Simulation summary

Formula & Symmetry & Functional & Result \\
\hline
C$_{20}$H$_{26}$CdN$_{4}$O$_{12}$S$_{2}$ & P-1 & r²SCAN+rVV10 shifted to the HSE06 gap & refractive index n (λ → ∞) 1.74; electronic part of the relative permittivity (ε$_{el}$) 3.03; RI at 589 nm 1.78; zero-frequency electronic birefringence Δn(0) 0.333; refractive-index anisotropy at 589 nm 0.379; Abbe no. 24 \\
Ca$_{3}$HRh$_{2}$ & C2/c & DFT-r2SCAN & mean atoms-in-molecules (AIM) charge on Ca 1.26 e; mean atoms-in-molecules (AIM) charge on Rh -1.67 e; mean atoms-in-molecules (AIM) charge on H -0.45 e \\
orthorhombic FeSe$_{2}$ & - & DFT-r2SCAN & frequency of the strongest IR mode 314 1/cm; maximum IR mode intensity 411 km/mol; IR intensity summed over all modes 1223 km/mol; frequency of the highest polar LO mode 353 1/cm \\
BSiY & P-6m2 & DFT-r2SCAN & mean atoms-in-molecules (AIM) charge on Y 1.53 e; mean atoms-in-molecules (AIM) charge on Si 0.60 e; mean atoms-in-molecules (AIM) charge on B -2.13 e \\